Computed values

1. Y2S2Te (Immm): PET-OMat-S (machine-learned potential) volume of the conventional unit cell (Z = 2) 304.4 Å³
2. Ni4SiSm (No. 65): DFT (r2SCAN) volume of the conventional unit cell (Z = 2) 162.8 Å³
3. Pd$_{2}$HgAg (C2/m, monoclinic): MACE-MPA-0 (machine-learned potential) volume of the conventional unit cell (Z = 2) 138.7 Å³
4. AcI$_{3}$ (actinium(III) iodide) (P6$_{3}$/m, hexagonal): r2SCAN+rVV10 volume of the conventional unit cell 334.5 Å³, number of atoms in the cell 8, volume per atom 41.81 Å³